DFT-r2SCAN gives La2Cu3Ag (space group Fmmm) a plasma frequency of 4.57 eV, a root-mean-square Fermi velocity of 5.44 ×10⁵ m/s, a product of resistivity and mean free path of 13.5 ×10⁻¹⁶ Ω m², a smallest principal plasma frequency of 3.80 eV, a largest principal plasma frequency of 4.98 eV and an electrical resistivity times electron mean free path (ρ·λ) for transport along the best axis of 11.6 ×10⁻¹⁶ Ω m².